Calculated properties

formula & space group & theory & result \\
\hline
HfTaC2 & P4/nmm & r2SCAN meta-GGA & unit cell volume 93.90 Å³; number of formula units Z 2; volume per atom 11.74 Å³ \\
NaLuTe$_2$ & R$\bar{3}$m & r2SCAN meta-GGA & unit cell volume (hexagonal axes, 12 atoms) 367.6 Å³ \\
Y$_3$Pt$_2$Hg$_3$ & P$\bar{6}$2m & GGA-PBEsol & unit cell volume 177.2 Å³; number of atoms in the cell 8; volume per atom 22.15 Å³ \\
NiAu$_4$Ag & P4/mmm & DFT-LDA & unit cell volume (Z = 1) 92.49 Å³; volume per atom 15.42 Å³ \\
U$_3$O$_8$ & P$\bar{3}$1m & r2SCAN meta-GGA & unit cell volume (Z = 1) 149.2 Å³ \\
InGa$_2$AlAs$_4$ & I$\bar{4}$ & PET-OMat-S (machine-learned potential) & unit cell volume (16 atoms) 401.3 Å³; volume per atom 25.08 Å³ \\
Y$_3$Ru$_2$Cd & P4/mmm & r2SCAN meta-GGA & unit cell volume 130.6 Å³; number of formula units Z 1; volume per atom 21.76 Å³ \\
ZrTiRu$_2$Rh$_2$Al$_2$ & P$\bar{4}$m2 & HSE06 hybrid DFT & unit cell volume 115.4 Å³; number of formula units Z 1 \\